First-principles data

DFT (r2SCAN) gives AgAu2Sn2 (Immm) an energy above hull (E_hull) of 78 meV atom⁻¹, a cohesive energy Ec of 3.28 eV/atom, a DOS at EF of 0.38 per eV per atom, a γ_band of 4.40 mJ/(mol K²), a ρ of 10.88 g/cc and a formation enthalpy with spin-orbit coupling of -0.029 eV/atom.

DFT (r2SCAN) predicts that triclinic Mg2Ag5Ga4 (P-1, no. 2) has an energy above hull (E_hull) of 40 meV atom⁻¹, a cohesive energy Ec of 2.70 eV/atom, a DOS at EF of 0.25 per eV per atom, a γ_band of 6.5 mJ/(mol K²) and a ρ of 7.36 g/cc.

DFT (r2SCAN) predicts that tetragonal MnCu3 (I4/mmm, no. 139) has an energy above hull (E_hull) of 12 meV atom⁻¹, a cohesive energy Ec of 3.76 eV/atom, a DOS at EF of 0.31 per eV per atom, a γ_band of 2.92 mJ/(mol K²) and a ρ of 8.32 g/cc.

DFT (r2SCAN) gives hexagonal Zn15Ga (P-6m2, no. 187) an energy above hull (E_hull) of 18 meV atom⁻¹, a cohesive energy Ec of 1.54 eV/atom, a DOS at EF of 0.20 per eV per atom, a γ_band of 7.4 mJ/(mol K²) and a ρ of 7.39 g/cc.

DFT (r2SCAN) gives NbCrFe (Amm2) an energy above hull (E_hull) of 101 meV atom⁻¹, a cohesive energy Ec of 4.78 eV/atom, a DOS at EF of 0.78 per eV per atom, a γ_band of 5.52 mJ/(mol K²) and a ρ of 8.11 g/cc.

DFT (r2SCAN) gives Sc3CSbN (P-3m1) an energy above hull (E_hull) of 93 meV atom⁻¹, a cohesive energy Ec of 5.72 eV/atom, a DOS at EF of 0.24 per eV per atom, a γ_band of 3.36 mJ/(mol K²), a ρ of 4.96 g/cc and a formation enthalpy with spin-orbit coupling of -1.218 eV/atom.

DFT (r2SCAN) predicts that tetragonal Mg4IrPd3 (P4/mmm, no. 123) has an energy above hull (E_hull) of 0.0 meV atom⁻¹, a cohesive energy Ec of 3.93 eV/atom, a DOS at EF of 0.24 per eV per atom, a γ_band of 4.64 mJ/(mol K²), a ρ of 8.24 g/cc and a formation enthalpy with spin-orbit coupling of -0.634 eV/atom.

DFT (r2SCAN) predicts that CuZnAs (P63mc) has an energy above hull (E_hull) of 51 meV atom⁻¹, a cohesive energy Ec of 2.85 eV/atom, a DOS at EF of 0.04 per eV per atom, a γ_band of 0.30 mJ/(mol K²) and a ρ of 6.36 g/cc.

DFT (r2SCAN) gives orthorhombic HfZrSb (Pnma, no. 62) an energy above hull (E_hull) of 3 meV atom⁻¹, a cohesive energy Ec of 5.51 eV/atom, a DOS at EF of 0.75 per eV per atom, a γ_band of 5.28 mJ/(mol K²), a ρ of 9.72 g/cc and a formation enthalpy with spin-orbit coupling of -0.647 eV/atom.

DFT (r2SCAN) predicts that rhombohedral Ag6MoF12 (R-3, no. 148) has an energy above hull (E_hull) of 61 meV atom⁻¹, a cohesive energy Ec of 3.42 eV/atom, a DOS at EF of 0.39 per eV per atom, a γ_band of 17.3 mJ/(mol K²) and a ρ of 5.42 g/cc.

DFT (r2SCAN) predicts that tetragonal Mn2NbAl (P4/mmm, no. 123) has an energy above hull (E_hull) of 58 meV atom⁻¹, a cohesive energy Ec of 4.30 eV/atom, a DOS at EF of 0.54 per eV per atom, a γ_band of 5.04 mJ/(mol K²) and a ρ of 6.43 g/cc.

DFT (r2SCAN) gives Co8RhSe8 (Fm-3m) an energy above hull (E_hull) of 68 meV atom⁻¹, a cohesive energy Ec of 3.98 eV/atom, a DOS at EF of 0.45 per eV per atom, a γ_band of 17.9 mJ/(mol K²) and a ρ of 6.94 g/cc.

r2SCAN+rVV10 predicts that orthorhombic SnSb2Te4 (Cmcm, no. 63) has an energy above hull (E_hull) of 57 meV atom⁻¹, a cohesive energy Ec of 2.84 eV/atom, a DOS at EF of 0.005 per eV per atom, a γ_band of 0.077 mJ/(mol K²), a ρ of 6.29 g/cc and a formation enthalpy with spin-orbit coupling of -0.110 eV/atom. When SnSb2Te4 (R-3m) is measured, the formation enthalpy is -140.4 kJ/mol (298 K, EMF). When SnSb2Te4 (trigonal, R-3m) is measured, the density is 6.493 g/cm³ (calculated from lattice parameters).

DFT (r2SCAN) gives hexagonal Sc3Ru2RhSn3 (P-62m, no. 189) an energy above hull (E_hull) of 74 meV atom⁻¹, a cohesive energy Ec of 5.10 eV/atom, a DOS at EF of 0.80 per eV per atom, a γ_band of 17.01 mJ/(mol K²), a ρ of 7.89 g/cc and a formation enthalpy with spin-orbit coupling of -0.664 eV/atom.

DFT (r2SCAN) predicts that tetragonal SrIn2Sn (P4/mmm, no. 123) has an energy above hull (E_hull) of 91 meV atom⁻¹, a cohesive energy Ec of 2.86 eV/atom, a DOS at EF of 0.52 per eV per atom, a γ_band of 4.84 mJ/(mol K²), a ρ of 6.41 g/cc and a formation enthalpy with spin-orbit coupling of -0.397 eV/atom.

DFT (r2SCAN) predicts that hexagonal Hf6RuBi2 (P-62m, no. 189) has an energy above hull (E_hull) of 22 meV atom⁻¹, a cohesive energy Ec of 5.76 eV/atom, a DOS at EF of 0.60 per eV per atom, a γ_band of 12.78 mJ/(mol K²), a ρ of 13.44 g/cc and a formation enthalpy with spin-orbit coupling of -0.295 eV/atom.